DFT results

ordered Cs0.5K2.5P (P3m1) / PET-OMat-S (machine-learned potential) / shear modulus (Hill average): 5.07 GPa / Young's modulus (Hill average): 13.45 GPa / elastic constant C11: 19.62 GPa / elastic constant C12: 12.68 GPa / elastic constant C13: 6.68 GPa / elastic constant C33: 25.24 GPa
Sr2PdLiAs2 (Pmma) / MACE-MPA-0 (machine-learned potential) / shear modulus (Hill average): 27.40 GPa / Young's modulus (Hill average): 69.67 GPa / highest zone-centre vibration of the computed cell: 394.9 cm⁻¹ / energy relative to the Amm2 order: 39.97 meV/atom / Poisson's ratio (Hill average): 0.271 / longitudinal speed of sound in a polycrystal: 4.122 km/s
ZnSiAsP (P-4), SL with (m, n) = (2, 2) / PET-OMAD-S+D3(BJ) (machine-learned potential) / shear modulus (Hill average): 47.34 GPa / Young's modulus (Hill average): 120.0 GPa / Poisson's ratio (Hill average): 0.268 / longitudinal speed of sound in a polycrystal: 5.916 km/s / transverse speed of sound in a polycrystal: 3.332 km/s / elastic Debye temperature: 410.7 K
SrY2H8 (P4/mmm) / PBEsol / shear modulus (Hill average): 26.85 GPa / Young's modulus (Hill average): 66.34 GPa / elastic constant C11: 79.39 GPa / elastic constant C12: 30.40 GPa / elastic constant C13: 21.36 GPa / elastic constant C33: 72.60 GPa